Computed values

compound & space group & case & method & remark & result \\
\hline
HfOSe & P2$_1$3, no. 198 & holes in the valence band & HSE06 + spin-orbit coupling & - & maximum power factor per unit relaxation time (PF/τ) at 300 K 6.3 ×10¹⁰ W/(m K² s); maximum power factor per unit relaxation time (PF/τ) at 600 K 16 ×10¹⁰ W/(m K² s); maximum power factor per unit relaxation time (PF/τ) at 900 K 28 ×10¹⁰ W/(m K² s) \\
cesium tetrabromoaluminate & Pnma, no. 62 & CB electrons & HSE06 + spin-orbit coupling & - & maximum power factor per unit relaxation time (PF/τ) at 300 K 2.5 ×10¹⁰ W/(m K² s); maximum power factor per unit relaxation time (PF/τ) at 600 K 6.7 ×10¹⁰ W/(m K² s); maximum power factor per unit relaxation time (PF/τ) at 900 K 12 ×10¹⁰ W/(m K² s) \\
Ca$_5$As$_3$F & I4/mcm, no. 140 & holes in the valence band & r²SCAN + spin-orbit coupling & - & maximum power factor per unit relaxation time (PF/τ) at 300 K 6.1 ×10¹⁰ W/(m K² s); maximum power factor per unit relaxation time (PF/τ) at 600 K 18 ×10¹⁰ W/(m K² s); maximum power factor per unit relaxation time (PF/τ) at 900 K 30 ×10¹⁰ W/(m K² s) \\
BaLa$_2$O$_4$ & Pnma, no. 62 & CB electrons & HSE06 + spin-orbit coupling & - & maximum power factor per unit relaxation time (PF/τ) at 300 K 4.0 ×10¹⁰ W/(m K² s); maximum power factor per unit relaxation time (PF/τ) at 600 K 11 ×10¹⁰ W/(m K² s); maximum power factor per unit relaxation time (PF/τ) at 900 K 18 ×10¹⁰ W/(m K² s) \\
SbAsTe3 & C2/m & holes & HSE06 + spin-orbit coupling & - & maximum power factor per unit relaxation time (PF/τ) at 300 K 14 ×10¹⁰ W/(m K² s); maximum power factor per unit relaxation time (PF/τ) at 600 K 33 ×10¹⁰ W/(m K² s); maximum power factor per unit relaxation time (PF/τ) at 900 K 53 ×10¹⁰ W/(m K² s) \\
CaLa$_2$S$_2$F$_4$ & I4/mmm, no. 139 & CB electrons & r²SCAN + spin-orbit coupling & - & maximum power factor per unit relaxation time (PF/τ) at 300 K 4.7 ×10¹⁰ W/(m K² s); maximum power factor per unit relaxation time (PF/τ) at 600 K 11 ×10¹⁰ W/(m K² s); maximum power factor per unit relaxation time (PF/τ) at 900 K 16 ×10¹⁰ W/(m K² s) \\
Mg2TeSe & I-42d & electrons & r²SCAN + spin-orbit coupling & - & peak relaxation-time-normalized power factor at 300 K with S at least 100 μV K⁻¹ in absolute value 1.8 ×10¹⁰ W/(m K² s); peak relaxation-time-normalized power factor at 600 K with S at least 100 μV K⁻¹ in absolute value 20 ×10¹⁰ W/(m K² s) \\
Ni2In-type strontium hydride & - & holes in the valence band & r²SCAN + spin-orbit coupling & - & maximum power factor per unit relaxation time (PF/τ) at 300 K 4.9 ×10¹⁰ W/(m K² s); maximum power factor per unit relaxation time (PF/τ) at 600 K 12 ×10¹⁰ W/(m K² s); maximum power factor per unit relaxation time (PF/τ) at 900 K 20 ×10¹⁰ W/(m K² s) \\
Pt$_2$Sc$_2$O$_7$ & Fd$\bar{3}$m, no. 227 & holes in the valence band & HSE06 + spin-orbit coupling & - & maximum power factor per unit relaxation time (PF/τ) at 300 K 20 ×10¹⁰ W/(m K² s); maximum power factor per unit relaxation time (PF/τ) at 600 K 25 ×10¹⁰ W/(m K² s); maximum power factor per unit relaxation time (PF/τ) at 900 K 26 ×10¹⁰ W/(m K² s) \\
TmIr$_3$B$_2$ & P6/mmm, no. 191 & CB electrons & hybrid DFT (HSE06) & - & maximum power factor per unit relaxation time (PF/τ) at 300 K 1.6 ×10¹⁰ W/(m K² s); maximum power factor per unit relaxation time (PF/τ) at 600 K 5.7 ×10¹⁰ W/(m K² s); maximum power factor per unit relaxation time (PF/τ) at 900 K 12 ×10¹⁰ W/(m K² s) \\
CaSn$_2$Se$_3$ & Immm, no. 71 & CB electrons & r²SCAN + spin-orbit coupling & The undoped crystal's own electrons and holes change the coefficient by 10 μV/K or more up to 10¹⁸ per cm³ at 600 K and up to 10¹⁹ at 900 K, and the second set's often at heavier doping and lower temperature too. Those values hang on the gap, and on giving electrons and holes the same relaxation time. r2SCAN usually makes a gap too narrow. HSE06 gives these bands a gap of 0.72 eV & maximum power factor per unit relaxation time (PF/τ) at 300 K 14 ×10¹⁰ W/(m K² s); maximum power factor per unit relaxation time (PF/τ) at 600 K 40 ×10¹⁰ W/(m K² s); maximum power factor per unit relaxation time (PF/τ) at 900 K 68 ×10¹⁰ W/(m K² s) \\
Y$_3$NTe$_3$ & P2$_1$/c, no. 14 & CB electrons & r²SCAN + spin-orbit coupling & - & maximum power factor per unit relaxation time (PF/τ) at 300 K 8.1 ×10¹⁰ W/(m K² s); maximum power factor per unit relaxation time (PF/τ) at 600 K 17 ×10¹⁰ W/(m K² s); maximum power factor per unit relaxation time (PF/τ) at 900 K 22 ×10¹⁰ W/(m K² s) \\
Y$_2$MgPtO$_6$ & P2$_1$/c, no. 14 & holes in the valence band & r²SCAN + spin-orbit coupling & - & maximum power factor per unit relaxation time (PF/τ) at 300 K 5.7 ×10¹⁰ W/(m K² s); maximum power factor per unit relaxation time (PF/τ) at 600 K 10 ×10¹⁰ W/(m K² s); maximum power factor per unit relaxation time (PF/τ) at 900 K 11 ×10¹⁰ W/(m K² s) \\
Na5GaGe2 & P21/m & holes & r²SCAN + spin-orbit coupling & The undoped crystal's own electrons and holes change the coefficient by 10 μV/K or more up to 10¹⁹ per cm³ at 600 K and up to 10²⁰ at 900 K, and the second set's often at heavier doping and lower temperature too. Those values, of which some even have their sign reversed, hang on the gap, and on giving electrons and holes the same relaxation time. r2SCAN usually makes a gap too narrow. HSE06 gives these bands a gap of 0.38 eV & maximum power factor per unit relaxation time (PF/τ) at 300 K 14 ×10¹⁰ W/(m K² s); maximum power factor per unit relaxation time (PF/τ) at 600 K 36 ×10¹⁰ W/(m K² s); maximum power factor per unit relaxation time (PF/τ) at 900 K 49 ×10¹⁰ W/(m K² s) \\
Y$_2$Cu$_2$O$_2$SeS & P4mm, no. 99 & CB electrons & HSE06 + spin-orbit coupling & - & maximum power factor per unit relaxation time (PF/τ) at 300 K 2.4 ×10¹⁰ W/(m K² s); maximum power factor per unit relaxation time (PF/τ) at 600 K 9.9 ×10¹⁰ W/(m K² s); maximum power factor per unit relaxation time (PF/τ) at 900 K 26 ×10¹⁰ W/(m K² s) \\
scheelite lanthanum niobate & - & holes in the valence band & HSE06 + spin-orbit coupling & - & maximum power factor per unit relaxation time (PF/τ) at 300 K 27 ×10¹⁰ W/(m K² s); maximum power factor per unit relaxation time (PF/τ) at 600 K 33 ×10¹⁰ W/(m K² s); maximum power factor per unit relaxation time (PF/τ) at 900 K 33 ×10¹⁰ W/(m K² s) \\
Ca3TeS2 & P-3m1 & electrons & HSE06 + spin-orbit coupling & - & maximum power factor per unit relaxation time (PF/τ) at 300 K 10 ×10¹⁰ W/(m K² s); maximum power factor per unit relaxation time (PF/τ) at 600 K 28 ×10¹⁰ W/(m K² s); maximum power factor per unit relaxation time (PF/τ) at 900 K 51 ×10¹⁰ W/(m K² s) \\
TlDyTe$_2$ & R$\bar{3}$m, no. 166 & holes in the valence band & r²SCAN + spin-orbit coupling & The undoped crystal's own electrons and holes change the coefficient by 10 μV/K or more up to 10¹⁸ per cm³ at 900 K, and the second set's often at heavier doping and lower temperature too. Those values hang on the gap, and on giving electrons and holes the same relaxation time. r2SCAN usually makes a gap too narrow. In the DFT code and without spin-orbit coupling, HSE06 gives these bands a gap of 0.95 eV & maximum power factor per unit relaxation time (PF/τ) at 300 K 1.8 ×10¹⁰ W/(m K² s); maximum power factor per unit relaxation time (PF/τ) at 600 K 4.9 ×10¹⁰ W/(m K² s); maximum power factor per unit relaxation time (PF/τ) at 900 K 9.0 ×10¹⁰ W/(m K² s) \\
SrGaNbO$_5$ & C2/c, no. 15 & CB electrons & HSE06 + spin-orbit coupling & - & maximum power factor per unit relaxation time (PF/τ) at 300 K 12 ×10¹⁰ W/(m K² s); maximum power factor per unit relaxation time (PF/τ) at 600 K 35 ×10¹⁰ W/(m K² s); maximum power factor per unit relaxation time (PF/τ) at 900 K 56 ×10¹⁰ W/(m K² s) \\
niobium(V) oxychloride & P$\bar{4}$2$_1$m, no. 113 & holes in the valence band & r²SCAN + spin-orbit coupling & The holes are so heavy that they may hop rather than move in bands, which the calculation assumes & maximum power factor per unit relaxation time (PF/τ) at 300 K 12 ×10¹⁰ W/(m K² s) \\
Ti$_2$TeSe$_6$ & C2/m, no. 12 & holes in the valence band & r²SCAN + spin-orbit coupling & The undoped crystal's own electrons and holes change the coefficient by 10 μV/K or more up to 10¹⁹ per cm³ at 300 K, up to 10²⁰ at 600 K and up to 10²⁰ at 900 K, and the second set's often at heavier doping and lower temperature too. Those values hang on the gap, and on giving electrons and holes the same relaxation time. r2SCAN usually makes a gap too narrow. HSE06 gives these bands a gap of 0.38 eV & peak relaxation-time-normalized power factor at 600 K with S at least 100 μV K⁻¹ in absolute value 9.4 ×10¹⁰ W/(m K² s); peak relaxation-time-normalized power factor at 900 K with S at least 100 μV K⁻¹ in absolute value 19 ×10¹⁰ W/(m K² s) \\
Ag2BeGeSe4 & I-4 & holes & r²SCAN + spin-orbit coupling & The undoped crystal's own electrons and holes change the coefficient by 10 μV/K or more up to 10¹⁸ per cm³ at 900 K, and the second set's often at heavier doping and lower temperature too. Those values hang on the gap, and on giving electrons and holes the same relaxation time. r2SCAN usually makes a gap too narrow. HSE06 gives these bands a gap of 1.63 eV & maximum power factor per unit relaxation time (PF/τ) at 300 K 22 ×10¹⁰ W/(m K² s); maximum power factor per unit relaxation time (PF/τ) at 600 K 44 ×10¹⁰ W/(m K² s); maximum power factor per unit relaxation time (PF/τ) at 900 K 55 ×10¹⁰ W/(m K² s) \\
C$_{14}$H$_{18}$CdO$_{12}$S$_2$ & P$\bar{1}$, no. 2 & holes in the valence band & HSE06 + spin-orbit coupling & The holes are so heavy that they may hop rather than move in bands, which the calculation assumes & maximum power factor per unit relaxation time (PF/τ) at 600 K 6.1 ×10¹⁰ W/(m K² s); maximum power factor per unit relaxation time (PF/τ) at 900 K 5.2 ×10¹⁰ W/(m K² s) \\
κ-aluminium fluoride & - & CB electrons & r²SCAN + spin-orbit coupling & - & maximum power factor per unit relaxation time (PF/τ) at 300 K 3.1 ×10¹⁰ W/(m K² s); maximum power factor per unit relaxation time (PF/τ) at 600 K 9.4 ×10¹⁰ W/(m K² s) \\
TlBSe3 & Cc & holes & HSE06 + spin-orbit coupling & - & maximum power factor per unit relaxation time (PF/τ) at 300 K 5.5 ×10¹⁰ W/(m K² s); maximum power factor per unit relaxation time (PF/τ) at 600 K 14 ×10¹⁰ W/(m K² s); maximum power factor per unit relaxation time (PF/τ) at 900 K 21 ×10¹⁰ W/(m K² s) \\
SrAl2GeO6 & C2/c & electrons & HSE06 + spin-orbit coupling & - & maximum power factor per unit relaxation time (PF/τ) at 300 K 2.8 ×10¹⁰ W/(m K² s); maximum power factor per unit relaxation time (PF/τ) at 600 K 7.6 ×10¹⁰ W/(m K² s); maximum power factor per unit relaxation time (PF/τ) at 900 K 14 ×10¹⁰ W/(m K² s) \\
Zn2TiO4 & Imma & holes & r²SCAN + spin-orbit coupling & - & maximum power factor per unit relaxation time (PF/τ) at 300 K 6.0 ×10¹⁰ W/(m K² s); maximum power factor per unit relaxation time (PF/τ) at 600 K 22 ×10¹⁰ W/(m K² s); maximum power factor per unit relaxation time (PF/τ) at 900 K 36 ×10¹⁰ W/(m K² s) \\
luzonite Ga$_3$AlAs$_4$ & P$\bar{4}$3m, no. 215 & holes in the valence band & HSE06 + spin-orbit coupling & - & peak relaxation-time-normalized power factor at 300 K with S at least 100 μV K⁻¹ in absolute value 6.6 ×10¹⁰ W/(m K² s); peak relaxation-time-normalized power factor at 600 K with S at least 100 μV K⁻¹ in absolute value 28 ×10¹⁰ W/(m K² s) \\
Sr$_4$Ta$_2$O$_9$ & P6$_3$/m, no. 176 & CB electrons & r²SCAN + spin-orbit coupling & - & maximum power factor per unit relaxation time (PF/τ) at 600 K 5.7 ×10¹⁰ W/(m K² s); maximum power factor per unit relaxation time (PF/τ) at 900 K 6.7 ×10¹⁰ W/(m K² s) \\
K$_4$PbF$_6$ & R$\bar{3}$c, no. 167 & CB electrons & r²SCAN + spin-orbit coupling & The electrons are so heavy that they may hop rather than move in bands, which the calculation assumes & maximum power factor per unit relaxation time (PF/τ) at 300 K 8.8 ×10¹⁰ W/(m K² s); maximum power factor per unit relaxation time (PF/τ) at 600 K 7.1 ×10¹⁰ W/(m K² s); maximum power factor per unit relaxation time (PF/τ) at 900 K 5.6 ×10¹⁰ W/(m K² s) \\
Ba$_4$Hf$_3$S$_{10}$ & I4/mmm, no. 139 & CB electrons & r²SCAN + spin-orbit coupling & The undoped crystal's own electrons and holes change the coefficient by 10 μV/K or more up to 10¹⁸ per cm³ at 900 K, and the second set's often at heavier doping and lower temperature too. Those values hang on the gap, and on giving electrons and holes the same relaxation time. r2SCAN usually makes a gap too narrow. HSE06 gives these bands a gap of 1.43 eV & maximum power factor per unit relaxation time (PF/τ) at 300 K 6.2 ×10¹⁰ W/(m K² s); maximum power factor per unit relaxation time (PF/τ) at 600 K 13 ×10¹⁰ W/(m K² s); maximum power factor per unit relaxation time (PF/τ) at 900 K 21 ×10¹⁰ W/(m K² s) \\
titanium(IV) iodate & P$\bar{1}$, no. 2 & holes in the valence band & r²SCAN + spin-orbit coupling & - & maximum power factor per unit relaxation time (PF/τ) at 300 K 11 ×10¹⁰ W/(m K² s); maximum power factor per unit relaxation time (PF/τ) at 600 K 15 ×10¹⁰ W/(m K² s); maximum power factor per unit relaxation time (PF/τ) at 900 K 16 ×10¹⁰ W/(m K² s) \\